Simulation summary

Ca₂Pt₂InGe₃ in Cm
functional: r²SCAN
electron occupation of the 4s subshell per germanium atom: 1.6
centre of gravity of the occupied Ge 4s states with respect to the Fermi energy: -8.68 eV
electron occupation of the 4p subshell per germanium atom: 3.0
centre of gravity of the occupied Ge 4p states with respect to the Fermi energy: -3.44 eV

Sc₂Pd₃Au₂ in C2/m
functional: r²SCAN
electron occupation of the 3d subshell per scandium atom: 1.8
centre of gravity of the occupied Sc 3d states with respect to the Fermi energy: -2.52 eV
electron occupation of the 4d subshell per palladium atom: 9.4
centre of gravity of the occupied Pd 4d states with respect to the Fermi energy: -2.89 eV
electron occupation of the 5d subshell per gold atom: 9.6
centre of gravity of the occupied Au 5d states with respect to the Fermi energy: -4.73 eV